Simulation summary

ScZr2PdCu2Al3 (space group Amm2, no. 38), Au-for-Pd substitution (Au_Pd), 1 of 4 replaced by SOGGA → density of states within about 0.4 eV of the Fermi level 0.638 states/eV per atom
SnTaS2 (space group P6_3/mmc, no. 194) by r2SCAN → elastic constant (C11) 169 GPa, elastic constant (C12) 53.8 GPa, elastic constant (C13) 20.1 GPa, elastic constant (C33) 189 GPa, elastic constant (C44) 11.2 GPa
Fe4Al3, (001) thin film, parent-cubic {100} orientation, thickness of about 10 Å, with replacement of the outermost aluminum by indium by AM05 → work function 3.69 eV
Fe5Zn3 (space group Cmmm) by r2SCAN → interband ε2 (3 eV) 11, interband ε2 (5 eV) 6.2
pectolite (NaCa2Si3O8(OH)) by HSE06 → calculated band gap 6.76 eV
Hf2Pt3 (space group Cmcm) by r2SCAN → mean Bader basin volume (Hf) 12.3 Å³, mean Bader basin volume (Pt) 21.1 Å³
La2AuC2 (space group C2/c, no. 15) by r2SCAN → resistivity times mean free path along worst axis 47.8 ×10⁻¹⁶ Ω m²
TiO2, F migration by the interstitial mechanism, rutile, charge -1 by CCSD(T) embedded in RPA+ (remark: In r2SCAN a form with the displaced host atom further from the guest, or the host further rearranged, lies up to 0.2 eV below the lowest compact form; this method missed its lab check) → migration barrier (along [0 0 1]) 0.23 eV
Pd3In2As (space group Cmcm, no. 63) by r2SCAN → absorption of a small sphere in water (400 to 700 nm) 20 μm²/μm³, absorption of a small sphere in water (700 to 1350 nm) 5.3 μm²/μm³
Sr2GaSi (space group Amm2, no. 38) by r2SCAN → colour CIELAB (L*) 71, colour CIELAB (a*) 6, colour CIELAB (b*) -1, colour CIELAB (C*) 6
trirutile ZnTa2O6, Ta antisite on the Zn site (Ta_Zn) by r²SCAN with HSE06 band edges → zero phonon line (hole capture at charge +2) 3.65 eV, relaxation energy (hole capture at charge +2) 1.07 eV, mean phonon energy (hole capture at charge +2) 71 meV, lower bound on the Huang Rhys factor (hole capture at charge +2) 15.1, classical barrier to nonradiative capture (hole capture at charge +2) 1.55 eV, emission peak if radiative (hole capture at charge +2) 2.58 eV
K3CaNp2O9 (space group P-3m1, no. 164) by r2SCAN → formation energy -2.75 eV per atom
non-crystalline SiLiAlOx (Si:Li:Al = 54:30:16) by r²SCAN+rVV10 (remark: a learned potential made the glass; this method failed its lab check; its conductivities tend to be low) → Allen-Feldman thermal conductivity (600 K) 1.23 W/(m K)
Na2ZnGeS3Te (space group Cm) by SevenNet-0 (machine-learned potential) → lowest optical phonon at the zone centre (negative if imaginary) 52.72 cm⁻¹
P63/mmc WS2(0001) on R-3m GeSb2Te4(0001) by r²SCAN+rVV10 with HSE06 band edges → valence offset (film less substrate) -0.837 eV
Sc3Bi2AgSe8 (space group R3m, no. 160) by r²SCAN+D3(BJ)-ATM+SOC → hole mass (harmonic mean over directions) 0.493 m_e